α-quartz silicon(IV) oxide, C-on-Si substitution paired with the Cu interstitial (C(Si)–Cuᵢ) by DFT-HSE06 (remark: the host may rearrange around C_Si–Cu_i(-1); C_Si–Cu_i can rearrange into a lower defect) → net spin magnetic moment ms at defect charge -1 0 μ_B
Ca₂MgRh₂In₃ [Cm] by DFT-r2SCAN → ratio of absorption cross-section to particle volume for a small sphere suspended in water at wavelengths of 400 to 700 nm 22 μm²/μm³, ratio of absorption cross-section to particle volume for a small sphere suspended in water at wavelengths of 700 to 1350 nm 5.6 μm²/μm³
GeAs₂Te₄ [R3̄m], (0001) in-plane biaxial strain of -1.2% by r²SCAN+rVV10 → lowest q = 0 optical phonon frequency ν_opt (minus sign if imaginary) -51.59 cm^-1
Ba₃La₄O₉ [R3̄] by DFT-HSE06 → calculated minimum direct band gap 4.311 eV
In₆GaBi [P4/mmm], (100) in-plane biaxial strain of +1.5% by MACE-MPA-0 (machine-learned potential) → energy difference ΔE with respect to the unstrained lattice 0.069 meV/atom, average in-plane normal stress (+ tensile, − compressive) 0.039 GPa
Sr₂Ti₆O₁₃ [C2/m] by GW (G₀W₀@r²SCAN) → quasiparticle weight at the valence band maximum 0.62, renormalisation factor Z at the conduction-band minimum 0.67
BaPd2Al [R-3m], Ga substituting for Al, 1 in 8 by DFT-PBEsol → electronic DOS in a window of about ±0.4 eV centered on the Fermi energy 0.455 states/eV per atom
antifluorite dimagnesium silicide, geometry optimized with r2SCAN by G₀W₀@r²SCAN → calculated energy band gap 0.77 eV; vs experimental value: band gap 0.77 eV (antifluorite, 0 K)
Ni₅PtSn₂ [I4/mmm] by DFT-r2SCAN → spectral reflectance R(λ) at 450 nm 52 %, spectral reflectance R(λ) at 550 nm 65 %, spectral reflectance R(λ) at 633 nm 68 %, spectral reflectance R(λ) at 650 nm 68 %
TaPd₂Pt₈ [C2/m] by DFT-r2SCAN → spectral reflectance R(λ) at 450 nm 61 %, spectral reflectance R(λ) at 550 nm 67 %, spectral reflectance R(λ) at 633 nm 71 %, spectral reflectance R(λ) at 650 nm 72 %
Fe₂O₅ [C2/m] by PET-OMat-S (machine-learned potential) (remark: not the ground state) → lowest q = 0 optical phonon frequency ν_opt (minus sign if imaginary) 143.2 cm^-1
thortveitite-type Sc2Ge2O7 [C2/m], electrons by r²SCAN + spin-orbit coupling → maximum power factor per unit relaxation time (PF/τ) at 300 K 8.4 ×10¹⁰ W/(m K² s), maximum power factor per unit relaxation time (PF/τ) at 600 K 23 ×10¹⁰ W/(m K² s), maximum power factor per unit relaxation time (PF/τ) at 900 K 33 ×10¹⁰ W/(m K² s)